Simulation summary

Br₃GeRb in R3m, no. 160 by r2SCAN+rVV10 => density 3.93 g/cm³, energy above competing phases 20 meV/atom, cohesive energy 3.04 eV/atom
CaPtSn in Pnma, no. 62 by r2SCAN meta-GGA => net magnetic moment 0.00 μB per atom
C₃Si₂W in P3m1, no. 156 by r2SCAN+SOC => formation energy 0.06 eV per atom
monoclinic InSe, two-dimensional crystal, 4-layer by PBE+D3(BJ) => cleavage energy 0.53 J/m²
P₄Pb₃S₁₅Tl₄ in P1, no. 1 by r2SCAN meta-GGA => density 4.72 g/cm³, energy above competing phases 41 meV/atom, cohesive energy 3.36 eV/atom
S₂TlY in R3̄m, no. 166, constrained to the KYS₂ lattice by GLLB-SC => hole mass (harmonic mean over directions) 0.345 m_e
Ba₂NiO₆Sn in Fm3̄m, no. 225 by r2SCAN meta-GGA => density 7.07 g/cm³, energy above competing phases 182 meV/atom, cohesive energy 4.93 eV/atom, states at Fermi level 0.25 per eV per atom
Hf₃N₄V in Pm3̄m, no. 221 by DFT (PBEsol) (remark: not the ground state) => lowest optical phonon at the zone centre (negative if imaginary) 134.2 cm⁻¹
FeLiO₂ in P4₁2₁2, no. 92, element: Fe by PBEsol+U+V => mean U by linear response 6.03 eV, mean V to the ligands by linear response 1.37 eV, d share of the valence-band top by PBEsol+U+V 14 %
L12 LaPd₃ by DFT (PBE) (remark: without LO-TO splitting) => highest zone-center phonon frequency 155 cm⁻¹
Li₁₉Nb₃Rh₂Te₅ in P4mm, no. 99 by r2SCAN meta-GGA => net magnetic moment 0.00 μB per atom
hcp Re in P63/mmc by PET-OMAD-S (machine-learned potential) => lowest optical phonon at the zone centre (negative if imaginary) 113.8 cm⁻¹
MgO₂Zn in R3̄m, no. 166 by PBE0@PBE => calculated band gap 5.18 eV [experimental value: Mg0.5Zn0.5O (alloy): band gap 4.5 eV (film, metastable solid solution)]
ferroelectric LiTaO3 in R3c, +1.2% biaxial strain in the (11-20) plane by DFT (PBEsol) => strain normal to the (11-20) plane -0.704 %
LiMoO3 in Imm2 by DFT (PBEsol) => density 4.85 g/cm³, states at Fermi level 0.25 per eV per atom
Li2TcI6 in C2/m, transition: Néel by PBE force theorem => Curie-Weiss temperature by the force theorem -106 K, magnon bandwidth by the force theorem 19 meV, magnon speed by the force theorem 14.3 km/s
BrCl₅Pt₃ in P1, no. 1 by r2SCAN+rVV10 => volume 23.2 Å³ per atom
Ag₃BH₄K₂ in P3m1, no. 156, wavelength: 633, thickness: 10 by r2SCAN, from the optical spectrum => plasma energy of the free electrons 4.63 eV
AgCsO in Cmcm, no. 63 by r2SCAN+rVV10 => formation energy -0.79 eV per atom
Mo₃S₄Se₂, two-dimensional crystal by HSE03 => calculated band gap 1.89 eV
NScZr in R3m, no. 160 by isotropic Eliashberg theory in PBEsol => superconducting temperature by isotropic Eliashberg theory 0.0 K
AlInK₂Te₄ in I4̄2m, no. 121 by PBEsol+D3(BJ) => static dielectric constant 11.2
N₂Sr₂Zn in I4/mmm, no. 139, (001) in-plane biaxial strain of +0.75% by DFT (PBEsol) (remark: without LO-TO splitting) => highest zone-center phonon frequency 665 cm⁻¹
B₆Eu₃Rh₈ in Fmmm, no. 69 by DFT (PBEsol) => energy to lift an f electron into the empty bands, in the Hubbard-I limit 0.2 eV